Calculated properties

triclinic CaGe2O5, -1% biaxial strain in the (100) plane by r2SCAN (remark: without LO-TO splitting) → ω_max(Γ) 894 cm-1
TaCoSi in F-43m by AM05 (remark: without LO-TO splitting) → ω_max(Γ) 345 cm-1